Simulation summary

At the r²SCAN level, Ba3Al4 [Immm] shows a cell volume (14 atoms) of 499.0 Å³.
At the r²SCAN level, monoclinic Al2RePa [No. 11] shows a cell volume of 149.8 Å³ and a number of formula units Z of 2.